Calculated properties

r²SCAN+rVV10 gives a-Hf0.56Ba0.44Ox (remark: a learned potential made the glass) a density of 7.246 g/cm³, a Young's modulus of 75.972 GPa, a mean coordination of the cations of 6.302, a mean bond length of 2.411 Å and a formation energy of -3.532 eV/atom.

r²SCAN predicts that V4SnC2Sb (P-6m2) has a net magnetic moment of 0.01 μB/atom.

r²SCAN gives CaIr2 (P6_3/mmc) a mean interband ε2 from 800 to 2500 nm of 39.

r²SCAN+rVV10 gives rhombohedral RbDyO2 (10-14) on top of tetragonal CuInS2 (101) a work of separation of 0.577 J/m², a shortest distance across of 2.03 Å and an interface dipole of -1.69 eV.

r²SCAN gives CsYS2 (P6_3/mmc) a shear modulus (Hill average) of 26.92 GPa, a Young's modulus (Hill average) of 67.30 GPa, an elastic constant C11 of 82.16 GPa, an elastic constant C12 of 27.21 GPa and an elastic constant C13 of 24.12 GPa.

r²SCAN+rVV10 predicts that Er5C2Br9 (P2_1/c) has a nearest neighbours (C–C) of 1.44 Å, a nearest neighbours (Er–C) of 2.17 Å and a nearest neighbours (Er–Br) of 2.68 Å.

r²SCAN+rVV10 predicts that Ni (001) bonded to corundum-structured Al2O3 (11−20) (remark: this method failed a lab check: a work of adhesion's change between two substrates) has a work of separation of 1.77 J/m², a work of adhesion (at most twice the metal's surface energy) of 1.77 J/m² and a contact angle of 113 degrees. As measured, Ni on Al2O3 has a work of adhesion of 0.518 J/m² (polycrystal, sintered at 1400 C in Ar).

r²SCAN predicts that ZrCu9In2 (R-3m) (remark: metallic, and in good metals electrons carry most of the heat) has a bulk over shear modulus of 2.93, a longitudinal sound speed of 4.72 km/s, a transverse sound speed of 2.29 km/s, a mean sound speed of 2.57 km/s, a Debye temperature of 317 K and a minimum lattice thermal conductivity of 0.89 W/(m K).

r²SCAN predicts that La7Mg (Fm-3m) has a mean Bader charge (La) of 0.08 e and a mean Bader charge (Mg) of -0.56 e.

HSE gives Mn2Rh3Si(010) surface (Cmmm) (12.6 Å slab) a computed band gap of 0.00 eV.

r²SCAN+U+rVV10 gives TlMn2Cl5 (Cmcm) a field gradient Vzz (Tl) of -7.17 ×10²¹ V/m², a field gradient's asymmetry (Tl) of 0.06, a field gradient Vzz (Mn) of 3.54 ×10²¹ V/m², a field gradient's asymmetry (Mn) of 0.40, a quadrupole coupling size (Mn) of 28.3 MHz and a highest NQR line (Mn) of 8.23 MHz.

r²SCAN+rVV10 gives cubic CsCl (110) on top of cubic Si (100), coincidence cell 4 a shortest distance across of 2.23 Å and an interface dipole of -2.48 eV.

r²SCAN gives Ba2Pd5Ga4 (Fmmm) an electrons per atom (filled shells, Ba 5p) of 5.9, a band centre from the Fermi level (filled shells, Ba 5p) of -13.70 eV, an electrons per atom (filled shells, Pd 4d) of 9.4, a band centre from the Fermi level (filled shells, Pd 4d) of -3.32 eV, an electrons per atom (filled shells, Ga 4s) of 1.3 and a band centre from the Fermi level (filled shells, Ga 4s) of -6.49 eV.

GGA-PBEsol predicts that an Al-for-Ga substitution in Mg2RuGa3 (R-3m) (1 out of 12) has a density of states within about 0.4 eV of the Fermi level of 0.397 states/eV per atom.

r²SCAN+SOC gives mobile electrons in BaSr2As2 (P-3m1) a highest power factor over relaxation time (300 K) of 11 ×10¹⁰ W/(m K² s), a highest power factor over relaxation time (600 K) of 30 ×10¹⁰ W/(m K² s) and a highest power factor over relaxation time (900 K) of 45 ×10¹⁰ W/(m K² s).

r²SCAN+U predicts that MoO(PO4) (Cc) has a computed least direct gap of 1.85 eV and a computed band gap with spin-orbit coupling of 1.83 eV.

AM05 gives Heusler Ru2TiSn (Fm-3m) a computed band gap of 0.00 eV.

r²SCAN predicts that monoclinic V6C5 (C2/m) (remark: metallic, and in good metals electrons carry most of the heat) has an electronic thermal conductivity by Wiedemann Franz at 300 K of 24 W/(m K), a bulk over shear modulus of 1.34, a longitudinal sound speed of 9.32 km/s, a transverse sound speed of 5.70 km/s, a mean sound speed of 6.29 km/s, a Debye temperature of 878 K and a minimum lattice thermal conductivity of 2.5 W/(m K).

GW (G0W0@r²SCAN) gives chalcopyrite cadmium tin phosphide (I-42d) a computed least direct gap of 1.17 eV, a quasiparticle weight at valence top of 0.75, a quasiparticle weight at conduction bottom of 0.77, a computed band gap with spin-orbit coupling of 1.16 eV and a computed least direct gap with spin-orbit coupling of 1.16 eV. In the lab, CdSnP2 (I-42d) shows a band gap of 1.17 eV (chalcopyrite, 298 K, direct) and a band gap of 1.2 eV.

r²SCAN gives BiGaTeO6 (P312) (T = 300 K) a lattice thermal conductivity (a) of 6.0 W/(m K), a lattice thermal conductivity (b) of 6.0 W/(m K) and a lattice thermal conductivity (c) of 4.7 W/(m K).

HISS predicts that orthorhombic MnAl6 ([001]–[100] shear strain: +1.2%) has a computed band gap of 0.00 eV. In the lab, unstrained MnAl6 (Cmcm) shows a band gap of 0 eV (metallic, no gap).

r²SCAN predicts that MgRh2IrO6 (R3) (at 300 K) has a lattice thermal conductivity of 22 W/(m K), an isotopically pure lattice thermal conductivity of 22 W/(m K), a lattice thermal conductivity in 100 nm grains of 11 W/(m K), a lattice thermal diffusivity of 7.6 mm²/s, an isochoric heat capacity of 2.87 MJ/(m³ K) and a heat capacity weighted anharmonic linewidth percent of frequency of 0.69.

r²SCAN+SOC gives C24H10Cr2F4O10P2 (P-1) a valence spin splitting of 0.00 meV, a valence spin splitting coefficient α of 0.00 eV Å, a conduction spin splitting of 0.00 meV and a conduction spin splitting coefficient α of 0.00 eV Å.

r²SCAN gives HoCoSi (Pnma) (remark: The state that began with all its spins parallel has moments of quite other sizes, and lies 29 meV per spin above this order in r2SCAN, which is far less than in the model. So its spins don't follow the model, and none of these values can be relied on) a Neel temperature without 4f moments of 222 K, a mean field temperature without 4f moments of 301 K, a Curie Weiss temperature without 4f moments of -214 K, a magnon bandwidth of 358 meV and a fastest magnon speed of 87 km/s.

r²SCAN+rVV10 gives Ba2YGaTe5 (Cmc2_1) a vibrational free energy (50 K) of 17 meV/atom, a vibrational free energy (100 K) of 9 meV/atom, a vibrational free energy (200 K) of -21 meV/atom, a vibrational free energy (298 K) of -63 meV/atom, a vibrational free energy (600 K) of -237 meV/atom and a vibrational free energy (1000 K) of -528 meV/atom.

r²SCAN gives ScCr4Al8 (I4/mmm) a resistivity times mean free path along worst axis of 59.9 ×10⁻¹⁶ Ω m².

r²SCAN predicts that β-La2WO6 has a highest polar longitudinal frequency of 884 cm-1.

r²SCAN gives TaNb2Mn (I4/mmm) a mean Bader basin volume (Ta) of 17.1 Å³, a mean Bader basin volume (Nb) of 16.3 Å³ and a mean Bader basin volume (Mn) of 14.8 Å³.

r²SCAN gives Ti5ZnGa3 (P6_3/mcm) a mean Bader basin volume (Ti) of 12.1 Å³, a mean Bader basin volume (Zn) of 16.7 Å³ and a mean Bader basin volume (Ga) of 21.6 Å³.

r²SCAN predicts that Cu6AuGe2 (P-62m) has a unscreened plasma energy of free electrons of 5.86 eV, a least unscreened plasma energy over polarisations of 5.66 eV, a lowest plasmon of 13.82 eV, a plasmonic quality −ε1/ε2 at 633 nm of 0.89, a sunlight absorbed by an opaque piece of 27 % and a daylight through a 10 nm film of 27 %.

r²SCAN+SOC predicts that PdGeO4 (C2/m) has a undoped carriers of each sign (900 K) of 6.9e+15 per cm³.

r²SCAN+U gives LiVHP3O10 (P2/c) a quadrupole coupling size (V) of 9.11 MHz, a highest NQR line (V) of 1.95 MHz, a field gradient Vzz (H) of 0.43 ×10²¹ V/m², a field gradient's asymmetry (H) of 0.78, a quadrupole coupling size (H) of 0.029 MHz and a highest NQR line (H) of 0.028 MHz.